Computed values

| formula | functional | spin moment at the Mn site [μ_B] |
|---|---|---|
| CdCl2-type MnCl2 | revTPSS | 4.38 |